First-principles data

r²SCAN gives Cs2GeP2 (Ibam) (-3.6% biaxial strain in the (100) plane) a theoretical VBM–CBM gap of 1.4 eV.
r²SCAN gives tetragonal In$_5$MgSn$_4$ (P4/mmm) a number of electrons in occupied 5p states per Sn atom of 2.4 and a centre of gravity of the occupied Sn 5p states with respect to the Fermi energy of -3.07 eV.
r2SCAN+SOC predicts that tetragonal AuCa$_3$Pd$_2$ (110) (P4/mmm) (4.9 Å thick film) has a work function φ of 2.7 eV.
r²SCAN predicts that orthorhombic AlIn$_3$N$_4$ (Pmn2$_1$) has a bulk elastic modulus of 157 GPa.
PBEsol with spin–orbit coupling predicts that hexagonal AuIn$_3$Ir$_2$Y$_3$ (P$\bar{6}$2m) has an energy below which phonons contribute half of the electrical resistivity at 77 K of 11 meV.
r2SCAN with HSE06 band edges predicts that a F substitutional on O (F$_{\mathrm{O}}$) in cubic Ca$_6$O$_8$Sn (Fm$\bar{3}$m) (Wyckoff position 24e at (0.22, 0, 0)) has a number of unpaired spins in charge state +1 of 0.00, a number of unpaired spins in charge state 0 of 1 and a number of unpaired spins in charge state -1 of 0.00.
GGA-PBEsol predicts that an Ag substitutional on Ca (Ag$_{\mathrm{Ca}}$) in orthorhombic Ca$_2$SiS$_4$ (calcium thiosilicate) (Fddd) (sublattice concentration 1/8) has a ΔE$_{sub}$ of 5.1 eV.
HSE predicts that zircon-type lutetium vanadate (I4$_1$/amd) ((001) in-plane biaxial strain of -3%) has a lattice strain perpendicular to the (001) planes of 1.985 %.
r²SCAN gives orthorhombic Ir$_2$Mg$_8$Ru (Immm) an absorption cross section per unit volume of a small sphere in water from 400 to 700 nm of 17 μm²/μm³ and an absorption cross section per unit volume of a small sphere in water from 700 to 1350 nm of 5.4 μm²/μm³.
r2SCAN+DMFT at 600 K with a fixed double counting predicts that hexagonal AlC$_2$Cr$_2$Ta (P6$_3$/mmc) (double counting: fixed, bands: r2scan, kelvin: 600) has a percentage of magnetic-ion-derived states at the poorer edge of the DMFT gap E$_g$, reported as 0 if E$_g$ is zero or set by a wide band of 0.00 %.
r2SCAN+rVV10 predicts that monoclinic Cl$_8$HgLi$_2$Pu (P2/m) has a formation energy from the elements of -1.8 eV per atom.
r²SCAN gives CmCl3 (P63/m) a formation energy relative to the convex hull of 0.0 meV per atom, an energy of cohesion of 4.47 eV per atom, a theoretical density of 5.83 g/cm^3, a total magnetization of 0.00 μB per formula unit and a formation enthalpy with spin-orbit coupling of -2.529 eV per atom.
r2SCAN+rVV10 predicts that orthorhombic AcAgS$_3$Sr (Cmcm) has a cell volume per atom of 26 Å³ per atom.
r2SCAN+rVV10 gives hexagonal Al$_3$ReY$_2$ (P6$_3$/mmc) a net magnetic moment μ of 0.0 μB/atom.
r2SCAN+rVV10 gives a fcc Au (100)/CaFe2O4-type SrIn$_2$O$_4$ (100) junction (remark: this method failed a lab check: work of separation) a work of separation (WoS) of 1.52 J/m².
r²SCAN predicts that tetragonal In$_8$Pd$_4$Sr (I4/mmm) has a mean Bader charge on strontium atoms of 1.34 e, a mean Bader charge on palladium atoms of -0.68 e and a mean Bader charge on indium atoms of 0.17 e.
r²SCAN gives monoclinic Br$_4$LiMn (P2/m) an avg. spin mag. moment per Mn (own + induced) of 3.99 μ_B.
r2SCAN with spin–orbit coupling gives cubic CrO$_6$SbSr$_2$ (Fm$\bar{3}$m) an orbital moment μ$_L$ of Cr for spins parallel to the c axis of -0.032 μ_B and a m$_L$(Cr) with spins along the a direction of -0.032 μ_B.
r²SCAN predicts that chalcopyrite CaGeN$_2$ (110) (outermost layer N, subsurface CaGe, from the bulk band edges) has a surface electron affinity (EA) of 1.2 eV.
r2SCAN+rVV10 predicts that monoclinic F$_5$Hg$_2$Si (Cm) has a solar-weighted absorptance of an optically thick sample of 64 %, a hyperbolic bandwidth of 3.26 eV and a mean imaginary part of the interband dielectric function from 800 to 2500 nm of 0.00.
HSE gives monoclinic Bi$_2$Cs$_3$S$_6$Y (C2/m) a theoretical VBM–CBM gap of 2.7 eV.
HSE predicts that orthorhombic CaIO$_2$Sb (Cmcm) has a theoretical VBM–CBM gap of 3.6 eV.
r2SCAN+rVV10 gives cubic GaIn$_3$Sb$_4$ (P$\bar{4}$3m) an average phonon frequency of 124 cm-1, a Debye temperature from the mean phonon frequency of 238 K, a width of the largest phonon bandgap of 0 cm-1, a ZPE of 23.1 meV per atom and a heat capacity per unit mass at constant volume and 298 K of 0.213 J g⁻¹ K⁻¹.
GGA-PBEsol predicts that MgAgInAl (Cm) has a cell volume per atom of 21 Å³ per atom.